r²SCAN+U run on YbCoGaO₄ in R3m, rhombohedral finished: electron density of states mass = 21 m_e, effective density of conduction states at 300 K = 2.5e+21 per cm³, distance to the next conduction band of its spin = 0.00 eV, hole mass = 10 m_e, hole density of states mass = 9.2 m_e, effective density of valence states at 300 K = 6.9e+20 per cm³
DFT (r2SCAN) run on Y₄Al₄O₁₁ in Pm, monoclinic finished: electron density of states mass = 2.7 m_e, effective density of conduction states at 300 K = 1.1e+20 per cm³, distance to the next conduction band = 0.71 eV, hole mass = 1.2 m_e, hole density of states mass = 1.2 m_e, effective density of valence states at 300 K = 3.5e+19 per cm³
DFT (r2SCAN) run on BaCa₂MgSi₂O₈ in P3̄m1, trigonal finished: electron density of states mass = 0.45 m_e, effective density of conduction states at 300 K = 7.7e+18 per cm³, distance to the next conduction band = 0.39 eV, hole mass = 2.3 m_e, hole density of states mass = 4.1 m_e, effective density of valence states at 300 K = 2e+20 per cm³
r²SCAN+U run on MgMnGa₂O₆ in R3, rhombohedral finished: electron density of states mass = 7.3 m_e, effective density of conduction states at 300 K = 5e+20 per cm³, distance to the next conduction band of its spin = 0.10 eV, hole mass = 8.4 m_e, hole density of states mass = 11 m_e, effective density of valence states at 300 K = 9.7e+20 per cm³
r²SCAN+U run on Mg₆ZnCoO₈ in P4/mmm, tetragonal finished: electron density of states mass = 20 m_e, effective density of conduction states at 300 K = 2.2e+21 per cm³, distance to the next conduction band of its spin = 0.23 eV, hole mass = 4.1 m_e, hole density of states mass = 5.7 m_e, effective density of valence states at 300 K = 3.5e+20 per cm³
DFT (r2SCAN) run on BaCu₂S₂ in I4/mmm, tetragonal finished: electron density of states mass = 0.48 m_e, effective density of conduction states at 300 K = 8.4e+18 per cm³, distance to the next conduction band = 1.21 eV, hole mass = 1.5 m_e, hole density of states mass = 3.9 m_e, effective density of valence states at 300 K = 1.9e+20 per cm³
r²SCAN+rVV10 run on C₁₀H₈O₃ in P1̄, triclinic finished: electron density of states mass = 6.7 m_e, effective density of conduction states at 300 K = 4.4e+20 per cm³, distance to the next conduction band = 0.49 eV, hole mass = 6.9 m_e, hole density of states mass = 6.3 m_e, effective density of valence states at 300 K = 4e+20 per cm³
DFT (r2SCAN) run on Na₅AgCl₆ in C2/m, monoclinic finished: electron density of states mass = 0.44 m_e, effective density of conduction states at 300 K = 7.3e+18 per cm³, distance to the next conduction band = 2.35 eV, hole mass = 4.8 m_e, hole density of states mass = 6.2 m_e, effective density of valence states at 300 K = 3.9e+20 per cm³